Simulation summary

Task: estimate the r²SCAN result for Y4PNS2 (P2/m).
Answer: formation energy per atom -2.06 eV/atom